Calculated properties

Ag1 Mg4 Y3 (space group P4/mmm) by r2SCAN => Y 4d contribution to N(EF) in states per eV per Y atom 1.26, Ag 4d contribution to N(EF) in states per eV per Ag atom 0.026
Pd4 Pt1 Sn1 (space group Cmmm) by r2SCAN => C_abs/V of a small sphere in water (400–700 nm) 17 μm²/μm³, C_abs/V of a small sphere in water (700–1350 nm) 4.1 μm²/μm³
Y3Fe3Sc2O12 (space group Ia-3d), (211) surface by r²SCAN+U (remark: may be polar) => surface energy per unit area 1.65 J/m^2
2D heterostructure ZrNI/ZrNCl by r²SCAN+rVV10 => interlayer adhesion energy 13.6 meV Å⁻², interlayer distance 3.56 Å, interface dipole Δ 0.0377 eV